Computed values

Compound	Symmetry	Theory	Remark	Result
AlB2-type LuB2	P6/mmm	SevenNet-l3i5 (machine-learned potential)	-	unit-cell volume (Z = 1) 33.84 Å³; volume per atom 11.28 Å³
Pb2FeTaO6	P4/mmm	r2SCAN	not the ground state	unit-cell volume 128.7 Å³; number of formula units Z 1
BiBr3	C2/m	r²SCAN+rVV10	-	unit-cell volume 564.3 Å³; number of formula units Z 4
CoAuIn3	P3m1	PBEsol	-	unit-cell volume 96.06 Å³; number of formula units Z 1
Rb2PdO2	Immm	r2SCAN	-	unit-cell volume 178.9 Å³; number of formula units Z 2
marcasite-type OsSb2	-	LDA	-	unit-cell volume 124.2 Å³; number of formula units Z 2
LaPtAg	Pmma	r2SCAN	-	unit-cell volume (6 atoms) 144.3 Å³
SrRuRhAs2	I-4m2	r2SCAN	-	unit-cell volume (10 atoms) 200.5 Å³